Computed values

According to rev-vdW-DF2, the Ti-Mo-Bi compound Ti₂Mo₅Bi₂ (I4/mmm, no. 139) has a M_tot per f.u. of 0.00 μB.
According to N12, the Hf-Mn-Au compound Hf₂MnAu₉ (P4/mmm, no. 123) (remark: another spin order may be lower) has a M_tot per f.u. of 4.14 μB.
According to r2SCAN, lithium manganese iron oxide (Li₄MnFe₃O₈) (P-1, no. 2) (remark: other calculations of this phase find no net moment) has a M_tot per f.u. of 1.01 μB.
At the r²SCAN+U level, Ca₃MgFe₂(CO₃)₆ (P-1, no. 2) shows a M_tot per f.u. of 0.00 μB.